Computed values

We ran r2SCAN on tetragonal ZrFePt6 (P4/mmm) and found that its density of states at the Fermi level with spin-orbit coupling is 0.51 per eV per atom and its E$_{coh}$ with spin-orbit coupling is 5.81 eV atom⁻¹.
When Ir$_{2}$HfIn (I4/mmm, tetragonal) is calculated with r2SCAN, the density of states at the Fermi level with spin-orbit coupling is 0.22 per eV per atom.
We ran r2SCAN on Pd$_{3}$Cu$_{2}$Sn (Cmmm, orthorhombic) and found that its density of states at the Fermi level with spin-orbit coupling is 0.33 per eV per atom.
We ran r2SCAN on Nb$_{6}$WPt (I4/mmm, tetragonal) and found that its density of states at the Fermi level with spin-orbit coupling is 0.74 per eV per atom and its E$_{coh}$ with spin-orbit coupling is 6.53 eV atom⁻¹.
When LaAu$_{3}$Ga$_{7}$ (R-3c, rhombohedral) is calculated with r2SCAN, the density of states at the Fermi level with spin-orbit coupling is 0.20 per eV per atom.
When ordered Ba$_{0.5}$Ca$_{0.5}$Pt$_{5}$ (Pmmm, orthorhombic) is calculated with r2SCAN, the density of states at the Fermi level with spin-orbit coupling is 0.53 per eV per atom.
When Sc3HfZr (C2/m) is calculated with r2SCAN, the density of states at the Fermi level with spin-orbit coupling is 1.29 per eV per atom and the E$_{coh}$ with spin-orbit coupling is 4.67 eV atom⁻¹.
When ScPt$_{3}$Ga$_{2}$ (P6$_{3}$/mmc, hexagonal) is calculated with r2SCAN, the density of states at the Fermi level with spin-orbit coupling is 0.28 per eV per atom.
We ran r2SCAN on HfZrGe (P-62m, hexagonal) and found that its density of states at the Fermi level with spin-orbit coupling is 0.43 per eV per atom.
When Tl$_{3}$BiSn$_{2}$Te$_{6}$ (C2/m, monoclinic) is calculated with r2SCAN+rVV10, the density of states at the Fermi level with spin-orbit coupling is 0.52 per eV per atom.
We ran r2SCAN+rVV10 on BaAg$_{2}$SnAs (I4mm, tetragonal) and found that its density of states at the Fermi level with spin-orbit coupling is 0.25 per eV per atom.
When Zr$_{4}$PTe$_{4}$ (C2/m, monoclinic) is calculated with r2SCAN+rVV10, the density of states at the Fermi level with spin-orbit coupling is 0.31 per eV per atom.
We ran r2SCAN on Hf$_{2}$ZrO (Cc, monoclinic) and found that its density of states at the Fermi level with spin-orbit coupling is 0.27 per eV per atom and its E$_{coh}$ with spin-orbit coupling is 6.60 eV atom⁻¹.
We ran r2SCAN on Sc$_{3}$Ir$_{2}$Ga (P4/mmm, tetragonal) and found that its density of states at the Fermi level with spin-orbit coupling is 0.37 per eV per atom.
We ran r2SCAN on CaPtGe (Imm2, orthorhombic) and found that its density of states at the Fermi level with spin-orbit coupling is 0.33 per eV per atom.
We ran r2SCAN+rVV10 on Cs$_{2}$Au$_{3}$Sb$_{4}$ (Fmmm, orthorhombic) and found that its density of states at the Fermi level with spin-orbit coupling is 0.28 per eV per atom.